La2Ir4ZnAs3 [P-4m2] by r2SCAN meta-GGA => energy above the convex hull 29 meV atom⁻¹, atomisation energy per atom 5.48 eV atom⁻¹, electronic DOS g(E_F) 0.41 per eV per atom, unrenormalised electronic heat capacity coefficient 9.5 mJ/(mol K²), ρ_calc 12.02 g/cm^3, DFT+SOC formation energy -0.822 eV atom⁻¹